{"compound": "SrVTeO6", "space_group": "P312, no. 149", "method": "DFT (r2SCAN)", "magnetic moment per atom [μB/atom]": 0.00}
{"compound": "Ca3Ge4", "space_group": "P6_3/m, no. 176", "system": "V_Ge, 12i site, fractional coordinates 0.09, 0.35, 0.1, growth regime where this defect forms most readily", "method": "r2SCAN with HSE06 band edges", "remark": "further charges may be stable", "midgap formation energy [eV]": 1.17}
{"compound": "AlTi4N3", "space_group": "P6_3/mmc, no. 194", "method": "r2SCAN with spin–orbit coupling", "remark": "The undoped crystal's own electrons and holes change the coefficient by 10 μV/K or more up to 10²¹ per cm³ at 300 K, up to 10²¹ at 600 K and up to 10²¹ at 900 K, and the second set's often at heavier doping and lower temperature too. Those values, of which some even have their sign reversed, hang on the overlap, and on giving electrons and holes the same relaxation time. r2SCAN can close a real gap. HSE06 gives these bands no gap", "Seebeck coefficient S (undoped, DOS scattering, 300 K) [μV K⁻¹]": -25, "Seebeck coefficient S (undoped, DOS scattering, 600 K) [μV K⁻¹]": -30, "Seebeck coefficient S (undoped, DOS scattering, 900 K) [μV K⁻¹]": -28}
{"compound": "Ti2MoCr", "space_group": "Fm-3m, no. 225", "method": "DFT-PBEsol", "remark": "not the ground state; without LO-TO splitting", "highest phonon wavenumber at q = 0 (without LO–TO splitting) [cm-1]": 253}
{"compound": "PrCo2In(001) surface", "space_group": "Pmma, no. 51", "system": "In-terminated, with Pr beneath", "method": "DFT (r2SCAN)", "outward shift δz of outer In atoms with respect to mid-slab [Å]": -0.06}
{"compound": "HfTa2Ru", "space_group": "Immm, no. 71", "method": "DFT (r2SCAN)", "elastic stiffness constant C44 [GPa]": 102, "elastic stiffness constant C55 [GPa]": 87.4, "elastic stiffness constant C66 [GPa]": 92.0}
{"compound": "C6H4KNO3", "space_group": "P2_1/c, no. 14", "method": "r2SCAN+rVV10", "electron effective mass along [010] [m_e]": 10, "conduction-band effective mass at 21° from the a axis [m_e]": 13, "effective mass of electrons at an angle of 15° to [101] [m_e]": 22}
{"compound": "Sc3AuAl3Ge2", "space_group": "P-62m, no. 189", "method": "DFT (r2SCAN)", "calculated E_gap with SO coupling [eV]": 0.00}
{"compound": "Th3As4", "space_group": "R-3m", "method": "PET-OMat-S (machine-learned potential)", "remark": "without LO-TO splitting", "highest phonon wavenumber at q = 0 (without LO–TO splitting) [cm-1]": 186}
{"compound": "BaLaMgWO5N(101) surface", "space_group": "P1, no. 1", "method": "DFT (r2SCAN)", "surface energy [J/m²]": 1.28}
{"compound": "CrRh2Pt8", "space_group": "C2/m", "method": "DFT (r2SCAN)", "product of resistivity and electron mean free path along the least favourable axis [×10⁻¹⁶ Ω m²]": 9.11, "degree of transport spin polarisation [%]": -37}
{"compound": "AgVO3", "space_group": "P21/m", "method": "DFT (r2SCAN)", "conduction-band density-of-states effective mass [m_e]": 5.0, "conduction-band effective DOS at 300 K [per cm³]": 2.8e+20, "energy separation between the two lowest conduction bands [eV]": 0.00, "effective hole mass [m_e]": 2.4, "mdh* [m_e]": 5.6, "valence-band effective DOS at 300 K [per cm³]": 3.3e+20}
{"compound": "TaN", "space_group": "I4_1md, no. 109", "method": "DFT (r2SCAN)", "mean longitudinal optical phonon energy [meV]": 68}
{"compound": "LiBaMgGaSiN4", "space_group": "I41/a", "method": "an estimate of Ce³⁺'s light (r2SCAN+U ΔSCF and a learned potential's force constants)", "Ce(III) luminescence Stokes shift (est.) [eV]": 0.22, "estimated FWHM of each of the two Ce³⁺ emission bands at 300 K [meV]": 190}
{"compound": "SrMg2N2", "space_group": "P-3m1", "system": "self-trapped hole", "method": "DFT (r2SCAN)", "remark": "no self-trapped carrier was found", "E_trap [eV]": 0.00}
{"compound": "C15H19CoO", "space_group": "P-1, no. 2", "method": "r2SCAN+rVV10", "n(O 2p) per atom summed over filled states": 4.6, "VBM-referenced center of mass of the occupied O 2p partial DOS [eV]": -3.72}